Q: What does r²SCAN give for the (100) surface plane of kyanite (Al$_{2}$SiO$_{5}$) in P$\bar{1}$ (terminated by O (out of AlO) over Al (out of AlO) and O, from the bulk band edges)?
A: The E$_{vac}$ − E$_{CBM}$ is 1.8 eV.

Q: What does GGA-PBEsol give for a (001)-oriented monoclinic LuVO$_{4}$ surface in P2/c (thickness t = 10.1 Å)?
A: The E$_{vac}$ − E$_{CBM}$ is 5.0 eV.

Task: estimate the r²SCAN result for a (110)-oriented orthorhombic ZnGeAsP surface in I2$_{1}$2$_{1}$2$_{1}$ (terminated by ZnGeP$_{2}$ over ZnGeAs$_{2}$, from the bulk band edges).
Answer: E$_{vac}$ − E$_{CBM}$ 4.1 eV

Task: estimate the r2SCAN+rVV10 result for a (100)-oriented triclinic C$_{18}$H$_{28}$Cl$_{4}$N$_{4}$O$_{10}$S$_{2}$Zn surface in P$\bar{1}$ (terminated by H over H (out of CH$_{2}$), half a plane of H, C, CH (out of CH$_{2}$) and H, from the bulk band edges).
Answer: E$_{vac}$ − E$_{CBM}$ 2.1 eV

Q: What does r2SCAN+U give for a (01$\bar{1}$2)-oriented rhombohedral Sr$_{4}$NiO$_{6}$ surface in R$\bar{3}$c (terminated by half a plane of Sr over O, from the bulk band edges)?
A: The E$_{vac}$ − E$_{CBM}$ is 0.7 eV.

Q: What does r²SCAN give for the (110) surface of Sn2OFBr in Cmme (7.7 Å film)?
A: The E$_{vac}$ − E$_{CBM}$ is 3.2 eV.

Q: What does r2SCAN+rVV10 give for a (001)-oriented tetragonal Ag$_{2}$CdSnTe$_{4}$ surface in I$\bar{4}$2m (terminated by half a plane of Ag over 2 Te, from the bulk band edges)?
A: The E$_{vac}$ − E$_{CBM}$ is 4.7 eV.

Task: estimate the HSE result for a (11$\bar{2}$0)-oriented hexagonal Tl$_{3}$AsO$_{4}$ surface in P6$_{3}$ (terminated by Tl over TlO, from the bulk band edges).
Answer: E$_{vac}$ − E$_{CBM}$ 2.4 eV

Q: What does r²SCAN give for a (011)-oriented orthorhombic Y$_{3}$SbO$_{7}$ surface in Cmcm (terminated by O over 2 O, from the bulk band edges)?
A: The E$_{vac}$ − E$_{CBM}$ is 2.6 eV.

Q: What does HSE give for a (001)-oriented monoclinic SrNiRuO$_{6}$ surface in C2 (terminated by half a plane of Sr over 3 O, from the bulk band edges)?
A: The E$_{vac}$ − E$_{CBM}$ is 3.0 eV.

Q: What does GGA-PBEsol give for a (010)-oriented monoclinic Cs$_{2}$BaI$_{4}$ surface in C2/m (thickness t = 10.2 Å)?
A: The E$_{vac}$ − E$_{CBM}$ is 2.1 eV.

Task: estimate the HSE result for the (010) surface of Sr2GdSbO6 in P21/c (ending in O over O and SrO, from the bulk band edges).
Answer: E$_{vac}$ − E$_{CBM}$ 1.6 eV